DFT results

LaNi2B2 in C2/c, No. 15; r2SCAN; second-order elastic constant C44: 62.4 GPa; second-order elastic constant C55: 65.6 GPa; second-order elastic constant C66: 45.1 GPa; second-order elastic constant C15: -1.0 GPa; second-order elastic constant C25: -13.4 GPa; second-order elastic constant C35: 15.0 GPa
CaAgSe2 in P4/mmm; r2SCAN; modulus of rigidity: 25.9 GPa; Young's modulus: 67.7 GPa; Poisson's ratio σ: 0.31; ρ_calc: 5.40 g/cm^3; hydrostatic bulk modulus: 59.1 GPa; universal elastic anisotropy index: 1.7